formula	symmetry	method	remark	result
AcInO2Se	P21/m	r2SCAN shifted to the HSE06 gap	-	theoretical E_onset − E_g 0.30 eV; photon energy hν at the 10 per micron onset of direct absorption 4.08 eV; direct contribution to the absorption coefficient at 589 nm 0.00 per μm; ideal solar cell efficiency for a 0.5 μm thick absorber with direct absorption only 6.2 %
iron indium telluride FeIn2Te4	I-4, No. 82	r2SCAN+rVV10 shifted to the HSE06 gap	-	theoretical E_onset − E_g 0.36 eV; photon energy hν at the 10 per micron onset of direct absorption 2.56 eV; direct contribution to the absorption coefficient at 589 nm 5.8 per μm; ideal solar cell efficiency for a 0.5 μm thick absorber with direct absorption only 18.1 %
LiPaPN	P4/nmm, No. 129	r2SCAN shifted to the HSE06 gap	-	theoretical E_onset − E_g 0.28 eV; photon energy hν at the 10 per micron onset of direct absorption 1.66 eV; direct contribution to the absorption coefficient at 589 nm 39 per μm; ideal solar cell efficiency for a 0.5 μm thick absorber with direct absorption only 13.5 %
La4AsN2Te2	C2/m, No. 12	r2SCAN+rVV10 shifted to the HSE06 gap	-	theoretical E_onset − E_g 0.04 eV; photon energy hν at the 10 per micron onset of direct absorption 0.93 eV; direct contribution to the absorption coefficient at 589 nm 17 per μm; ideal solar cell efficiency for a 0.5 μm thick absorber with direct absorption only 23.3 %
francium vanadium sulfide Fr2VS2	Ibam, No. 72	r2SCAN+rVV10 shifted to the HSE06 gap	-	theoretical E_onset − E_g 0.09 eV; photon energy hν at the 10 per micron onset of direct absorption 1.73 eV; direct contribution to the absorption coefficient at 589 nm 1.9 per μm; ideal solar cell efficiency for a 0.5 μm thick absorber with direct absorption only 29.9 %
BaErCuS3	Cmcm	r2SCAN shifted to the HSE06 gap	4f levels left out	theoretical E_onset − E_g 0.67 eV; photon energy hν at the 10 per micron onset of direct absorption 4.04 eV; direct contribution to the absorption coefficient at 589 nm 0.00 per μm; ideal solar cell efficiency for a 0.5 μm thick absorber with direct absorption only 5.9 %
barium antimonide Ba5Sb3	P63/mcm, No. 193	r2SCAN+rVV10 shifted to the HSE06 gap	-	theoretical E_onset − E_g 0.42 eV; photon energy hν at the 10 per micron onset of direct absorption 1.59 eV; direct contribution to the absorption coefficient at 589 nm 32 per μm; ideal solar cell efficiency for a 0.5 μm thick absorber with direct absorption only 5.4 %
Ge2TeSe	Pmc21, No. 26	r2SCAN+rVV10 shifted to the HSE06 gap	-	theoretical E_onset − E_g 0.18 eV; photon energy hν at the 10 per micron onset of direct absorption 1.02 eV; direct contribution to the absorption coefficient at 589 nm 93 per μm; ideal solar cell efficiency for a 0.5 μm thick absorber with direct absorption only 12.2 %
RbTeS3	P-1, No. 2	r2SCAN+rVV10 shifted to the HSE06 gap	-	theoretical E_onset − E_g 0.29 eV; photon energy hν at the 10 per micron onset of direct absorption 2.88 eV; direct contribution to the absorption coefficient at 589 nm 0.00 per μm; ideal solar cell efficiency for a 0.5 μm thick absorber with direct absorption only 14.0 %
GdPSe2S2	P-1, No. 2	r2SCAN+rVV10 shifted to the HSE06 gap	-	theoretical E_onset − E_g 0.40 eV; photon energy hν at the 10 per micron onset of direct absorption 3.44 eV; direct contribution to the absorption coefficient at 589 nm 0.00 per μm; ideal solar cell efficiency for a 0.5 μm thick absorber with direct absorption only 4.7 %
magnesium chromium vanadium sulfide Mg2CrV3S8	R-3m, No. 166	r2SCAN shifted to the HSE06 gap	-	theoretical E_onset − E_g 0.00 eV; photon energy hν at the 10 per micron onset of direct absorption 1.93 eV; direct contribution to the absorption coefficient at 589 nm 17 per μm; ideal solar cell efficiency for a 0.5 μm thick absorber with direct absorption only 24.8 %
chromium molybdenum oxide Cr2MoO8	Cmm2, No. 35	r2SCAN+U+rVV10 shifted to the HSE06 gap	-	theoretical E_onset − E_g 0.03 eV; photon energy hν at the 10 per micron onset of direct absorption 2.72 eV; direct contribution to the absorption coefficient at 589 nm 0.00 per μm; ideal solar cell efficiency for a 0.5 μm thick absorber with direct absorption only 10.6 %
SrCeCuSeS2	Cmcm, No. 63	r2SCAN shifted to the HSE06 gap	-	theoretical E_onset − E_g 0.55 eV; photon energy hν at the 10 per micron onset of direct absorption 4.07 eV; direct contribution to the absorption coefficient at 589 nm 0.00 per μm; ideal solar cell efficiency for a 0.5 μm thick absorber with direct absorption only 4.2 %
Pb3Se2At2	C2/m, No. 12	r2SCAN shifted to the HSE06 gap with spin–orbit coupling	-	theoretical E_onset − E_g 0.10 eV; photon energy hν at the 10 per micron onset of direct absorption 1.52 eV; direct contribution to the absorption coefficient at 589 nm 37 per μm; ideal solar cell efficiency for a 0.5 μm thick absorber with direct absorption only 23.9 %
potassium mercury beryllium fluoride KHgBe2F8	C2/m, No. 12	r2SCAN shifted to the HSE06 gap	-	theoretical E_onset − E_g 0.04 eV; photon energy hν at the 10 per micron onset of direct absorption 1.42 eV; ideal solar cell efficiency for a 0.5 μm thick absorber with direct absorption only 28.8 %
RbNa2Bi	Pmmn	r2SCAN+rVV10 shifted to the HSE06 gap	-	theoretical E_onset − E_g 0.26 eV; photon energy hν at the 10 per micron onset of direct absorption 1.73 eV; direct contribution to the absorption coefficient at 589 nm 23 per μm; ideal solar cell efficiency for a 0.5 μm thick absorber with direct absorption only 4.8 %
FrNa2P	Pmmn	r2SCAN+rVV10 shifted to the HSE06 gap	-	theoretical E_onset − E_g 0.30 eV; photon energy hν at the 10 per micron onset of direct absorption 1.99 eV; direct contribution to the absorption coefficient at 589 nm 12 per μm; ideal solar cell efficiency for a 0.5 μm thick absorber with direct absorption only 17.8 %
Sr4TeS3	R-3m, No. 166	r2SCAN+rVV10 shifted to the HSE06 gap	-	theoretical E_onset − E_g 0.67 eV; photon energy hν at the 10 per micron onset of direct absorption 3.70 eV; direct contribution to the absorption coefficient at 589 nm 0.00 per μm; ideal solar cell efficiency for a 0.5 μm thick absorber with direct absorption only 4.0 %
Tl2UGeSe4	P2/m	r2SCAN+rVV10 shifted to the HSE06 gap	-	theoretical E_onset − E_g 0.61 eV; photon energy hν at the 10 per micron onset of direct absorption 2.48 eV; direct contribution to the absorption coefficient at 589 nm 0.99 per μm; ideal solar cell efficiency for a 0.5 μm thick absorber with direct absorption only 14.2 %
LiSrInAs2	C2/m	r2SCAN+rVV10 shifted to the HSE06 gap	-	theoretical E_onset − E_g 0.35 eV; photon energy hν at the 10 per micron onset of direct absorption 2.18 eV; direct contribution to the absorption coefficient at 589 nm 9.5 per μm; ideal solar cell efficiency for a 0.5 μm thick absorber with direct absorption only 20.4 %
lanthanum silver selenide LaAgSe2	P212121, No. 19	r2SCAN+rVV10 shifted to the HSE06 gap	-	theoretical E_onset − E_g 0.31 eV; photon energy hν at the 10 per micron onset of direct absorption 3.01 eV; direct contribution to the absorption coefficient at 589 nm 0.00 per μm; ideal solar cell efficiency for a 0.5 μm thick absorber with direct absorption only 8.8 %
thallium lead telluride Tl2PbTe2	R-3m, No. 166	r2SCAN shifted to the HSE06 gap with spin–orbit coupling	-	theoretical E_onset − E_g 0.00 eV; photon energy hν at the 10 per micron onset of direct absorption 0.99 eV; direct contribution to the absorption coefficient at 589 nm 79 per μm; ideal solar cell efficiency for a 0.5 μm thick absorber with direct absorption only 2.6 %
rubidium tantalum nickel sulfide Rb2TaNiS4	Fddd, No. 70	r2SCAN+rVV10 shifted to the HSE06 gap	-	theoretical E_onset − E_g 0.00 eV; photon energy hν at the 10 per micron onset of direct absorption 2.57 eV; direct contribution to the absorption coefficient at 589 nm 0.00 per μm; ideal solar cell efficiency for a 0.5 μm thick absorber with direct absorption only 7.9 %
strontium chromium nitride Sr3CrN4	Pbca, No. 61	r2SCAN shifted to the HSE06 gap	-	theoretical E_onset − E_g 0.14 eV; photon energy hν at the 10 per micron onset of direct absorption 2.87 eV; direct contribution to the absorption coefficient at 589 nm 0.00 per μm; ideal solar cell efficiency for a 0.5 μm thick absorber with direct absorption only 9.3 %